Simulation summary

Crystal & Space group & Theory & Result \\
\hline
IrZnGa & #15 & r2SCAN+rVV10 & unit cell volume 165.6 Å³; number of formula units Z 4; volume per atom 13.80 Å³ \\
Ga$_{5}$AlP$_{3}$As$_{3}$ & #156 & PET-MAD-S 1.6 (machine-learned potential) & unit cell volume 258.3 Å³; number of formula units Z 1; volume per atom 21.53 Å³ \\
B$_{3}$GaAlSb$_{5}$ & #160 & PET-OMAD-S (machine-learned potential) & unit cell volume (hexagonal axes) 653.4 Å³; number of formula units Z 3 \\
NiF & Cmmm & r2SCAN+U & unit cell volume (Z = 2) 44.56 Å³ \\
Ba$_{2}$Ca$_{4}$P$_{2}$SbAs & #107 & SCAN & unit cell volume (20 atoms) 747.5 Å³; volume per atom 37.37 Å³ \\
Ba$_{3}$InRh$_{2}$O$_{9}$ & #194 & DFT (r2SCAN) & unit cell volume (30 atoms) 423.3 Å³ \\
BaMg$_{5}$Tl$_{2}$ & #71 & DFT (r2SCAN) & unit cell volume (Z = 2) 441.3 Å³ \\
ZrPtSi & #62 & DFT (PBEsol) & unit cell volume 192.8 Å³; number of formula units Z 4 \\
Ba$_{2}$CoO$_{3}$ & #71 & DFT (r2SCAN) & unit cell volume 201.8 Å³; number of atoms in the cell 12 \\
La$_{2}$Zn$_{3}$Al & #69 & DFT (r2SCAN) & unit cell volume (48 atoms) 1135 Å³ \\
hexagonal argentous oxide & - & DFT (r2SCAN) & unit cell volume (Z = 1) 42.63 Å³ \\
hcp Ni & P63/mmc & SevenNet-0 (machine-learned potential) & unit cell volume (2 atoms) 21.59 Å³ \\
CsIF$_{2}$ & #194 & PET-MAD-S 1.6 (machine-learned potential) & unit cell volume 265.3 Å³; number of atoms in the cell 8; volume per atom 33.16 Å³ \\
SiGe & P3m1 & WC & unit cell volume (8 atoms) 171.3 Å³; volume per atom 21.41 Å³ \\
TiNiGa & #189 & DFT (PBEsol) & unit cell volume 120.9 Å³; number of formula units Z 3 \\
NaSr$_{2}$AcTe$_{4}$ & #10 & MACE-MPA-0 (machine-learned potential) & unit cell volume (8 atoms) 300.4 Å³; volume per atom 37.55 Å³ \\
CdSnAsP & #5 & DFT (PBEsol) & unit cell volume (16 atoms) 423.6 Å³ \\
K$_{3}$Cu$_{3}$As$_{2}$ & #166 & DFT (r2SCAN) & unit cell volume (hexagonal axes) 586.0 Å³; number of formula units Z 3; volume per atom 24.42 Å³ \\
HfAg & #129 & rev-vdW-DF2 & unit cell volume (Z = 2) 76.72 Å³; volume per atom 19.18 Å³ \\
IrOs$_{2}$O$_{6}$ & #136 & DFT (r2SCAN) & unit cell volume 191.5 Å³; number of atoms in the cell 18 \\
RuNiGaMg & #47 & hybrid DFT (HSE06) & unit cell volume 53.25 Å³; number of formula units Z 1; volume per atom 13.31 Å³ \\
GaAlPSb & #17 & optB86b-vdW & unit cell volume (8 atoms) 198.1 Å³ \\
CaZnMg$_{2}$O$_{4}$ & #25 & rigid-ion Morse (force field) & unit cell volume 84.88 Å³; number of formula units Z 1 \\
silicon(IV) selenide & #122 & DFT (r2SCAN) & unit cell volume (Z = 4) 316.9 Å³ \\